thoreaulite (SnTa2O6), Sn self-interstitial (Sn_i), under the most favorable growth conditions for the defect by r²SCAN with HSE06 band edges (remark: further charges may be stable) → midgap formation energy 2.50 eV
Ba3In2Bi4 (No. 12) by GGA-PBEsol → formation enthalpy -0.67 eV atom⁻¹
RuMo2Te4 (No. 1) by r²SCAN+rVV10 → shear elastic modulus 25.1 GPa, Young modulus 63.6 GPa, transverse contraction ratio 0.27, ρ_calc 7.55 g/cm³, incompressibility K 45.4 GPa, universal anisotropic index 2.6
Sr2IrCu3Ge4 (No. 115) by r²SCAN → Ge 4p electron count per atom (filled states) 3.3, centre of gravity of the occupied Ge 4p states with respect to the Fermi energy -3.20 eV
Rb2NaTlBr4 (P2/m) by r²SCAN+rVV10 → centre of gravity of the occupied Br 4p states with respect to the top of the valence band -1.49 eV
SrAl4S7 (No. 31) by r²SCAN shifted to the HSE06 gap → n(0) 2.12, high-frequency relative permittivity 4.48, index of refraction n for 589 nm light 2.18, double refraction at long wavelengths 0.025, refractive-index anisotropy at 589 nm 0.028, Abbe number (νd) 24
RbPu(SO4)2 (No. 13) by r²SCAN → size of the spin moment per plutonium atom with spin-orbit interaction included 4.33 Bohr magnetons
LaCuSn3 (No. 65), 119Sn Mössbauer spectrum by r²SCAN → average isomer shift relative to CaSnO3 or SnO2 1.98 mm/s
AuSbO2 (No. 166), in the unit cell of InSbO2 by MS0 → computed VBM–CBM gap 0.00 eV
V3Co4Ga (P4/mmm) by r²SCAN → real part of the dielectric function at 633 nm 19, ε″(633 nm) 36
ZrIrAgAl (No. 216) by PBEsol+SOC → density of electronic states g(E) within roughly 0.2 eV on either side of the Fermi level 0.697 states/eV per atom
Cs2MoOF5 (No. 107) by GGA-PBEsol → GH 5.52 GPa, VRH Young's modulus 14.70 GPa, elastic tensor component C11 23.09 GPa, elastic tensor component C12 11.10 GPa, elastic tensor component C13 10.80 GPa, elastic tensor component C33 20.49 GPa